Computed values

We ran r²SCAN on rhombohedral RbCeS2 in R-3m and found that its net magnetic moment is 0.2 μB/atom.

We ran r²SCAN+rVV10 on rhombohedral LaAgTeS in R-3m and found that its electrons per atom (filled shells, Ag 4d) is 9.9, its band centre from the valence band top (filled shells, Ag 4d) is -3.72 eV, its electrons per atom (filled shells, La 5d) is 1.8, its electrons per atom (filled shells, La 4f) is 0.2, its band centre from the valence band top (filled shells, La 4f) is -1.71 eV and its electrons per atom (filled shells, Te 5s) is 1.8.

When cubic In3S4 in Fd-3m is calculated with r²SCAN, the states at the Fermi level is 0.32 per eV per atom.

When ZrCo3B2 in P6/mmm is calculated with r²SCAN, the quadrupole coupling size (Co) is 22.4 MHz, the highest NQR line (Co) is 4.73 MHz, the field gradient Vzz (B) is -0.63 ×10²¹ V/m², the field gradient's asymmetry (B) is 0.00, the quadrupole coupling size (B) is 0.618 MHz and the highest NQR line (B) is 0.309 MHz.

When BaGe7P12 in R-3 is calculated with r²SCAN, the elastic constant (C15) is -6.9 GPa.

We ran r²SCAN with spin–orbit coupling on cubic ordered In0.25Al0.75As in P-43m and found that its undoped conductivity over relaxation time (900 K) is 0.00018 ×10¹⁸ per Ω m s.

When tetragonal Sr2ScPd7P3 in I-4m2 is calculated with r²SCAN, the electrons per atom (filled shells, Sc 3d) is 1.6, the band centre from the Fermi level (filled shells, Sc 3d) is -2.83 eV, the electrons per atom (filled shells, Pd 4d) is 9.3, the band centre from the Fermi level (filled shells, Pd 4d) is -3.30 eV, the electrons per atom (filled shells, P 3p) is 4.0 and the band centre from the Fermi level (filled shells, P 3p) is -3.67 eV.

When tetragonal CoPdNi6Ge4 in P4mm (periodic 1/1 multilayer) is calculated with PET-OMat-S (machine-learned potential), the formation energy is -0.3 eV/atom.

When trigonal CsRb3K2As2 in P3m1 is calculated with r²SCAN, the lattice constant a is 5.904 Å and the lattice constant c is 11.06 Å.

We ran r²SCAN on LaAg2Au2 in I4/mmm and found that its absorption of a small sphere in water (400 to 700 nm) is 31 μm²/μm³ and its absorption of a small sphere in water (700 to 1350 nm) is 5.9 μm²/μm³.

When orthorhombic Na2YbMgS3 in Pnma is calculated with r²SCAN, the density is 3.77 g/cm³, the energy above competing phases is 47 meV/atom and the cohesive energy is 3.80 eV/atom.

When tetragonal SrMgIn in P4/nmm is calculated with r²SCAN, the width of hyperbolic range is 0.06 eV and the mean interband ε2 from 800 to 2500 nm is 17.

When Y2Ir3Al5 in Cmc21 is calculated with r²SCAN, the mean Bader basin volume (Y) is 14.5 Å³, the mean Bader basin volume (Ir) is 35.0 Å³ and the mean Bader basin volume (Al) is 8.9 Å³.

When monoclinic Mg8NiGa2 in C2/m is calculated with r²SCAN, the unscreened plasma energy of free electrons is 5.02 eV, the least unscreened plasma energy over polarisations is 4.57 eV, the lowest plasmon is 12.28 eV, the plasmonic quality −ε1/ε2 at 633 nm is 0.52, the sunlight absorbed by an opaque piece is 28 % and the daylight through a 10 nm film is 13 %.

When rhombohedral SrHg3Ti4O12 in R3 is calculated with G0W0 with the Wannier-Mott model (from r²SCAN) (remark: with the binding by the Wannier-Mott model), the calculated optical gap by G0W0 and the Bethe-Salpeter equation is 2.67 eV.

When tetragonal Ba2Pd4GeAs3 in P-4m2 is calculated with r²SCAN, the states at the Fermi level per eV per atom of its element (Ba 5d) is 0.45, the states at the Fermi level per eV per atom of its element (Pd 4d) is 0.43, the states at the Fermi level per eV per atom of its element (Ge 4s) is 0.10, the states at the Fermi level per eV per atom of its element (Ge 4p) is 0.45, the states at the Fermi level per eV per atom of its element (As 4s) is 0.043 and the states at the Fermi level per eV per atom of its element (As 4p) is 0.66.

We ran HSE on trigonal Pd2CuSn2 in P-3m1 and found that its lowest optical phonon at the zone centre (negative if imaginary) is 80.81 cm⁻¹.

We ran r²SCAN+U on triclinic ZnFeP2O7 in P-1 (at a temperature of 300 K) and found that its cubic forces at classical thermal displacements percent of harmonic is 13, its four phonon percent of heat carrying phonons scattering is 15 and its tunnelling percent of conductivity is 19.

We ran r²SCAN on Sr2Ca3Zn2 in C2/m and found that its plasma frequency is 2.72 eV, its rms Fermi velocity is 3.82 ×10⁵ m/s, its resistivity times mean free path is 28.6 ×10⁻¹⁶ Ω m², its lowest plasma frequency is 1.86 eV, its highest plasma frequency is 3.26 eV and its resistivity times mean free path along best axis is 21.0 ×10⁻¹⁶ Ω m².

When orthorhombic RbGdCuSe3 in Cmcm is calculated with r²SCAN+rVV10, the volume is 27 Å³/atom.

When the neutral V_{Mg} defect in cubic MgGa2 in Fd-3m (supercell of 48 atoms) is calculated with vdW-DF2 (remark: doubtful), the density of states within about 0.4 eV of the Fermi level is 0.546 states/eV per atom.

We ran r²SCAN on trigonal AgCuP2S2(10-10) surface in P3_1 (remark: may be polar) and found that its surface energy is 0.5 J/m2.

We ran SevenNet-l3i5 (machine-learned potential) on rhombohedral AgNiTe2 in R-3m and found that its elastic constant C44 is 4.17 GPa, its Poisson's ratio (Hill average) is 0.440, its longitudinal speed of sound in a polycrystal is 3.154 km/s, its transverse speed of sound in a polycrystal is 1.032 km/s and its elastic Debye temperature is 123.9 K.

When the crystalline MoNi–amorphous zirconia interface, interfacial oxygen 2 nm⁻² is calculated with r²SCAN (remark: a learned potential made the glass; this method failed its lab check), the effective work function is 4.142 eV.